DFT results

HISS gives NiZnTa (#194) an average DOS within approximately ±0.2 eV of the Fermi level of 0.365 states/eV per atom. SOGGA predicts that Co4Ir (#12) has an average DOS within approximately ±0.2 eV of the Fermi level of 1.471 states/eV per atom, a spin polarization near the Fermi level of -22.97 % and a max. atomic spin moment ms of 1.533 μB. DFT (LDA) predicts that a titanium monotelluride(010) slab (#62) (11.0 Å film) has an average DOS within approximately ±0.2 eV of the Fermi level of 0.939 states/eV per atom. DFT-PBEsol predicts that Sr2Pd3ZnGa4 (P-4m2) has an average DOS within approximately ±0.2 eV of the Fermi level of 0.533 states/eV per atom, a modulus of rigidity (Hill average) of 19.84 GPa, a Young's modulus (Voigt–Reuss–Hill average) of 55.11 GPa, a C11 of 119.9 GPa, a C12 of 45.98 GPa and a C13 of 77.73 GPa. optB86b-vdW predicts that MoFeIr2 (P4/mmm) (-2.4% uniaxial strain along [001]) has an average DOS within approximately ±0.2 eV of the Fermi level of 0.805 states/eV per atom, an average vF of 3.887 10⁵ m/s, a strain energy per atom of 10.49 meV per atom and a uniaxial normal stress (compression negative) of -9.901 GPa. DFT (r2SCAN) predicts that ZrPo (#194) (+1% uniaxial strain along [1-100]) has an average DOS within approximately ±0.2 eV of the Fermi level of 0.346 states/eV per atom, a strain energy per atom of 0.612 meV per atom and a uniaxial normal stress (compression negative) of 0.740 GPa. hybrid DFT (HSE06) predicts that PdZr3Hf3Sb2 (#189) (+4.5% biaxial strain in the (0001) plane, other dimensions held) has an average DOS within approximately ±0.2 eV of the Fermi level of 0.381 states/eV per atom. DFT (LDA) predicts that SnIr7 (#225) (remark: doubtful: the average over energy may be far from the value at the Fermi level itself, and can even change the other way) has an average DOS within approximately ±0.2 eV of the Fermi level of 0.845 states/eV per atom. TASK predicts that Zn5Se4Te (#71) (remark: doubtful) has an average DOS within approximately ±0.2 eV of the Fermi level of 0.098 states/eV per atom. r2SCAN+SOC predicts that AlBNAs (Pmm2) (on the lattice of AlBNP) has an average DOS within approximately ±0.2 eV of the Fermi level of 0.153 states/eV per atom and an average vF of 9.115 10⁵ m/s. DFT-PBEsol gives MAX-phase InZr2N (+1.5% uniaxial strain along [0001]) an average DOS within approximately ±0.2 eV of the Fermi level of 0.394 states/eV per atom, a strain energy per atom of 1.976 meV per atom and a uniaxial normal stress (compression negative) of 2.646 GPa. DFT (r2SCAN) gives VRuPtPd (Pmmm) (on the lattice of TaRuPtPd) an average DOS within approximately ±0.2 eV of the Fermi level of 0.996 states/eV per atom and an average vF of 2.926 10⁵ m/s.